Computed values

| compound | space group | theory | net moment [μB per atom] |
|---|---|---|---|
| Cr2MoO8V | No. 8 | r²SCAN+U | 0.58 |
| Li2NaSb | No. 216 | r2SCAN | 0.00 |
| Al8La3Sr | No. 115 | r2SCAN | 0.00 |
| BaBi3Rh | No. 107 | r2SCAN | 0.00 |
| Ag2Te | R3 | PBE | 0.00 |
| double perovskite MgO6ReSr2 | - | PBE | 0.10 |
| Ga3Hf2Sb | No. 63 | r2SCAN | 0.00 |
| Sb2O3 (antimony sesquioxide) | No. 62 | r²SCAN+rVV10 | 0.00 |
| cubic cesium hexabromostannate(IV) | - | r²SCAN+rVV10 | 0.00 |
| PSiV | No. 129 | LDA | 0.00 |
| CILa | No. 12 | r²SCAN+rVV10 | 0.00 |
| MoN2Sc | No. 194 | r2SCAN | 0.00 |